orthorhombic InOF (Pmn2_1) by HSE -> magnetic moment 0.00 μB/formula unit